Calculated properties

## CuLaSi (P-6m2, hexagonal)
r²SCAN results
conventional cell volume (3 atoms): 64.29 Å³

## cesium tin(IV) iodide double perovskite
PET-OMAD-S (machine-learned potential) results
conventional cell volume: 1534 Å³
number of formula units Z: 4